First-principles data

Hf2AgN (P63/mmc, hexagonal) was studied in DFT-r2SCAN, where its cell volume V equals 128.5 Å³ and its number of formula units Z equals 2. Within r2SCAN-L, Ba2Ag6In (P-3m1) is found to have a cell volume V (Z = 1) of 228.7 Å³. InI3 (P21/c) was studied in DFT (LDA), where its cell volume V (16 atoms) equals 615.6 Å³. kotoite-type Mn3(BO3)2 was studied in r2SCAN+U, where its cell volume V (Z = 2) equals 231.2 Å³. Within DFT-r2SCAN, Li3LaSb2 (P-3m1, trigonal) is found to have a cell volume V of 139.5 Å³, a number of atoms in the cell of 6 and a volume per atom of 23.24 Å³. Within SOGGA, RbKPtF6 (P312, trigonal) is found to have a cell volume V (Z = 1) of 181.1 Å³. Within MACE-MPA-0 (machine-learned potential), BeCd3S2Te2 (R3m, rhombohedral) is found to have a cell volume V (hexagonal axes) of 666.2 Å³ and a number of atoms in the cell of 24. Within PBE+D3(BJ), AuInSe2 (P3m1, trigonal) is found to have a cell volume V of 111.9 Å³ and a number of atoms in the cell of 4. Within rVV10, ordered TiS0.5SeTe0.5 (P3m1, trigonal) is found to have a cell volume V (6 atoms) of 140.9 Å³. Y2CoSe4 (Fd-3m) was studied in r2SCAN+rVV10, where its cell volume V equals 1471 Å³, its number of atoms in the cell equals 56 and its volume per atom equals 26.26 Å³. CaMgGa3 (I-4m2) was studied in DFT-r2SCAN, where its cell volume V (10 atoms) equals 206.3 Å³ and its volume per atom equals 20.63 Å³. Within vdW-DF2, PbGe2SeTe2 (P3m1, trigonal) is found to have a cell volume V of 203.3 Å³, a number of atoms in the cell of 6 and a volume per atom of 33.88 Å³. Au8Ga2Ge (C2/m) was studied in DFT-r2SCAN, where its cell volume V equals 398.2 Å³, its number of atoms in the cell equals 22 and its volume per atom equals 18.10 Å³. CrAl (I41/amd) was studied in DFT-PBEsol, where its cell volume V equals 222.1 Å³, its number of formula units Z equals 8 and its volume per atom equals 13.88 Å³. Within DFT-HSE06, MnFe2S4 (Pc, monoclinic) is found to have a cell volume V of 314.3 Å³ and a number of formula units Z of 2. NaTi2VO6 (P21/m, monoclinic) was studied in r2SCAN+rVV10, where its cell volume V equals 248.0 Å³, its number of formula units Z equals 2 and its volume per atom equals 12.40 Å³.